Computed values

With SevenNet-0 (machine-learned potential), we obtain for VMo8 (I4/mmm) a unit cell volume of 281.2 Å³ and a number of formula units Z of 2.

With PET-OMat-S (machine-learned potential), we obtain for monoclinic Ta₃W₄Ag (Pm) a unit cell volume of 136.0 Å³ and a number of atoms in the cell of 8.

With r2SCAN meta-GGA, we obtain for orthorhombic Hf₂Ni₂Al (Cmmm) a unit cell volume (Z = 2) of 160.9 Å³.

With GGA-PBEsol, we obtain for orthorhombic Nb₂CSi (Pmm2) a unit cell volume of 56.79 Å³ and a number of formula units Z of 1.

Calculations on tetragonal Ta₂Mo₂GeSi₇ (P4mm) with r2SCAN meta-GGA yield a unit cell volume of 169.7 Å³ and a number of formula units Z of 1.

Calculations on orthorhombic YHf₂Ta (Pmm2) with PET-OMat-S (machine-learned potential) yield a unit cell volume of 92.09 Å³ and a number of formula units Z of 1.

With EAM (force field), we obtain for rhombohedral CoNi₂Cu₅ (R3m) a unit cell volume (hexagonal axes) of 276.0 Å³ and a number of formula units Z of 3.

With r²SCAN+SOC, we obtain for tetragonal BeAg₂GeTe₄ (I4̄2m) a unit cell volume (16 atoms) of 462.8 Å³.

With r²SCAN+rVV10, we obtain for Zn3CoTe5 (Pm) a unit cell volume (72 atoms) of 1900 Å³.

Calculations on rock-salt TiN (Fm-3m) with GGA-PBEsol yield a unit cell volume (8 atoms) of 74.30 Å³.

Calculations on tetragonal GdCo₉Ge₄ (I4/mcm) with PBE+U yield a unit cell volume (Z = 4) of 729.7 Å³ and a volume per atom of 13.03 Å³.

Calculations on Li2Gd4Bi8O19 (C2) with r2SCAN meta-GGA yield a unit cell volume (Z = 2) of 1140 Å³.

With PET-MAD-S 1.6 (machine-learned potential), we obtain for rhombohedral MgCd₂Zn₂S₅ (R3m) a unit cell volume (hexagonal axes) of 672.9 Å³, a number of formula units Z of 3 and a volume per atom of 22.43 Å³.

With r²SCAN+rVV10, we obtain for Tl3VO4 (P63) a unit cell volume of 309.8 Å³, a number of formula units Z of 2 and a volume per atom of 19.36 Å³.

Calculations on CaPtWO6 (P312) with PET-OMat-S (machine-learned potential) yield a unit cell volume of 121.9 Å³ and a number of atoms in the cell of 9.

With r2SCAN meta-GGA, we obtain for cubic yttrium orthoaluminate (Ia3̄) a unit cell volume (Z = 32) of 1866 Å³.

Calculations on trigonal CsGaPH (P3m1) with DFT-LDA yield a unit cell volume of 86.36 Å³ and a number of atoms in the cell of 4.

Calculations on cubic ordered SrTe₀.₇₅S₀.₂₅ (Pm3̄m) with PET-OMat-S (machine-learned potential) yield a unit cell volume of 285.7 Å³ and a number of atoms in the cell of 8.

With PET-MAD-S 1.6 (machine-learned potential), we obtain for NbPSe (C2/m) a unit cell volume (Z = 4) of 208.3 Å³.

With r2SCAN meta-GGA, we obtain for orthorhombic VCoGe (Pnma) a unit cell volume of 155.6 Å³ and a number of atoms in the cell of 12.

Calculations on tetragonal RbKLi₂Te₂ (P4mm) with WC yield a unit cell volume of 183.4 Å³, a number of formula units Z of 1 and a volume per atom of 30.57 Å³.

With r2SCAN meta-GGA, we obtain for monoclinic Ca₈Pt₂Ge (Cm) a unit cell volume (22 atoms) of 662.4 Å³ and a volume per atom of 30.11 Å³.

Calculations on orthorhombic La₂Ru₃Ge₅ (Ibam) with r2SCAN meta-GGA yield a unit cell volume (Z = 4) of 746.8 Å³.

With optB86b-vdW, we obtain for orthorhombic ZrTi₃N₂ (Amm2) a unit cell volume of 158.0 Å³ and a number of formula units Z of 2.

Calculations on monoclinic CaSnGe₄Te₆ (Cm) with rev-vdW-DF2 yield a unit cell volume (Z = 2) of 708.5 Å³.

Calculations on rhombohedral BaY₇Mo₈F₄₈ (R3̄) with r2SCAN meta-GGA yield a unit cell volume (hexagonal axes, 192 atoms) of 3396 Å³.

Calculations on alpha-quartz GeO2 (P3221) with rigid-ion Morse (force field) yield a unit cell volume of 149.6 Å³ and a number of formula units Z of 3.

With revTPSS, we obtain for monoclinic Rh₃PtGe₄ (Pm) a unit cell volume (8 atoms) of 121.0 Å³.

With GGA-PBE, we obtain for Ge3Sn3N8 (P-6) a unit cell volume of 205.7 Å³ and a number of formula units Z of 1.

With SevenNet-0 (machine-learned potential), we obtain for cubic YAl₃N₄ (Pm3̄m) a unit cell volume (Z = 1) of 86.48 Å³.

Calculations on cubic RhCoAl₂ (Pm3̄m) with GGA-PBEsol yield a unit cell volume (Z = 4) of 195.7 Å³.

With GGA-PBEsol, we obtain for monoclinic V₄Mo₂C₅ (C2/m) a unit cell volume (Z = 2) of 220.9 Å³.